Compound & Symmetry & System & Theory & Remark & Calculated band-gap energy [eV] \\
\hline
In2GaAs2Sb & #156 & +1.6% strain along [0001], no Poisson relaxation & HSE06 hybrid DFT & - & 0.0 \\
RhSbS3 & #11 & - & r2SCAN+rVV10 & - & 0.1 \\
HoZnAsO & #129 & - & HSE06 hybrid DFT & 4f levels left out & 1.8 \\
Ni2GeO6 & #12 & - & evGW0@r2SCAN & - & 2.9 \\
NaCeMgCl6 & #163 & - & HSE06 hybrid DFT & - & 4.9 \\
NaCaBi & #129 & - & HSE06 hybrid DFT & - & 0.7 \\
PdNi2AgSn2 & Cmmm & +2.4% biaxial strain in the (100) plane & HSE12s & - & 0.0 \\
Y3Ta2N5O2 & #139 & - & HSE06 hybrid DFT & - & 1.3 \\